Calculated properties

tetragonal ZrPtNiZn in I-4m2 by GGA-PBEsol → unit cell volume (8 atoms) 120.4 Å³
cubic ordered Sc0.75Al0.25N in Pm-3m by r2SCAN meta-GGA → unit cell volume 86.42 Å³, number of atoms in the cell 8
tetragonal Na4Be4AsP3 in I4mm by SevenNet-l3i5+D3(BJ) (machine-learned potential) → conventional cell volume 370.0 Å³, number of formula units Z 2
hexagonal W2Si3As3SeS3 in P-6 by r2SCAN+D4 → cell volume V (24 atoms) 519.1 Å³, volume per atom 21.63 Å³
Mg2Pt5ZnB2 in P4/mbm by r2SCAN meta-GGA → volume of the unit cell (20 atoms) 270.8 Å³
rhombohedral WCo2Ni2Al5 in R3m by GGA-PBEsol → cell volume V (hexagonal axes) 369.5 Å³, number of formula units Z 3
orthorhombic ordered Cd0.75Hg0.25S in Amm2 by GGA-PBEsol → volume of the conventional unit cell 399.7 Å³, number of atoms in the cell 16
rhombohedral LiScIn4S8 in R3m by r2SCAN meta-GGA → unit-cell volume (hexagonal axes) 940.4 Å³, number of atoms in the cell 42
monoclinic boron monosulfide in C2/m by r2SCAN+rVV10 → volume of the conventional unit cell 344.2 Å³, number of atoms in the cell 24, volume per atom 14.34 Å³
BaPdSn2 in R-3m by MACE-MPA-0 (machine-learned potential) → volume of the conventional unit cell (hexagonal axes) 348.6 Å³, number of atoms in the cell 12, volume per atom 29.05 Å³
theta-alumina in C2/m by rigid-ion Morse (force field) → volume of the conventional unit cell (20 atoms) 178.7 Å³, volume per atom 8.934 Å³
orthorhombic Ti2Sn3 in Cmce by r2SCAN+rVV10 → unit cell volume 828.0 Å³, number of formula units Z 8
tetragonal Al5N4 in I-4 by r2SCAN meta-GGA → cell volume V 206.5 Å³, number of formula units Z 2
hexagonal Fe2SnPb in P-6m2 by GGA-PBEsol → conventional cell volume 215.8 Å³, number of formula units Z 3
triclinic BaCuAgSnS3Se in P1 by PET-MAD-S 1.6 (machine-learned potential) → unit cell volume (Z = 1) 203.4 Å³
KCeTiO4 in P4/nmm by r2SCAN+U → volume of the unit cell (Z = 2) 196.8 Å³
orthorhombic TlFeBr3 in Pnma by GGA-PBEsol → cell volume (20 atoms) 522.1 Å³, volume per atom 26.11 Å³
monoclinic La2Mn2Si2N in C2/m by r2SCAN meta-GGA → conventional cell volume 262.8 Å³, number of formula units Z 2
hexagonal MgFe3Ru3P4 in P-6m2 by r2SCAN meta-GGA → cell volume V (Z = 1) 143.3 Å³
orthorhombic SrCaMgPBi in Cmc21 by PET-MAD-S 1.6 (machine-learned potential) → unit cell volume (Z = 4) 586.6 Å³, volume per atom 29.33 Å³
trigonal Ga3PAs2 in P3m1 by r2SCAN meta-GGA → unit-cell volume 131.3 Å³, number of atoms in the cell 6
rhombohedral Na2SrPbCl6 in R3 by r2SCAN meta-GGA → volume of the unit cell (hexagonal axes) 857.2 Å³, number of formula units Z 3
tetragonal CaIn2Bi in P4/mmm by r2SCAN+rVV10 → cell volume V (Z = 1) 109.8 Å³
monoclinic LaYTa2O8 in C2 by MACE-MPA-0 (machine-learned potential) → conventional cell volume 320.3 Å³, number of atoms in the cell 24